Computed values

Crystal; Space group; Method; Result
AgZn2Al; Pmm2; r²SCAN; unit-cell volume (4 atoms) 61.36 Å³
6H-SiC; -; GFN1-xTB (tight binding); unit-cell volume (12 atoms) 135.4 Å³